Computed values

formula & symmetry & system & functional & result \\
\hline
zircon-type ScAsO$_4$ & I4$_1$/amd, No. 141 & substitutional chlorine on the oxygen site & r2SCAN with HSE06 band edges & (+/-) thermodynamic transition level above the valence band edge 3.43 eV; (+/-) thermodynamic transition level below the conduction band edge 2.58 eV \\
monoclinic HfO2 & P21/c & Nb on Hf's site & r2SCAN with HSE06 band edges & (0/-) thermodynamic transition level above the valence band edge 4.25 eV; (-/2-) thermodynamic transition level above the valence band edge 5.59 eV \\